Calculated properties

PET-OMat-S (machine-learned potential) gives Mo$_2$NbCN$_2$ in P$\bar{6}$m2, No. 187 a lowest zone-centre optic mode frequency (negative when imaginary) of 160.9 cm-1. PBEsol predicts that HfRuNiSi2 in I-4m2 has a lowest zone-centre optic mode frequency (negative when imaginary) of 116.4 cm-1, a phonon-limited basal-plane resistivity at 300 K of 25.85 micro-ohm cm, a phonon-induced electrical resistivity in the c direction at 300 K of 13.77 micro-ohm cm, an e-ph coupling constant of 0.359 and an electron MFP at 300 K of 6.710 nm. PBEsol predicts that SnCdS$_2$ in R3m, No. 160 (on the lattice of CdZnS2) has a lowest zone-centre optic mode frequency (negative when imaginary) of 43.32 cm-1. GFN1-xTB (tight binding) gives nantokite (CuCl) (+4.5% uniaxial strain along [110], other dimensions held) a lowest zone-centre optic mode frequency (negative when imaginary) of 202.0 cm-1.